Crystal, Symmetry, Theory, Calculated offset of the absorption onset above the band gap [eV], Absorption threshold for vertical transitions at α = 10 μm⁻¹ [eV], Direct-transition absorption coefficient α(589 nm) [per μm], Ideal PCE at 0.5 μm absorber thickness (direct transitions only) [%]
FrNi₂Se₃, R3̄m, r²SCAN+rVV10 shifted to the HSE06 gap, 0.09, 1.32, 33, 28.4
Ca3Al2Sb4, Pnnm, r²SCAN+rVV10 shifted to the HSE06 gap, 0.69, 2.37, 5.0, 11.3